We ran r²SCAN+rVV10 on SrHCl in P4/nmm and found that its maximum acousto-optical figure of merit n⁶p²/(ρv³) for longitudinal sound waves is 3.23 10⁻¹⁵ s³/kg, its maximum Brillouin figure of merit n⁷p²/(ρv) is 96.0 10⁻⁹ m² s/kg, its pressure coefficient of the mean refractive index is 9.63 10⁻³ per GPa and its largest stress-optical coefficient is 2.57 per TPa.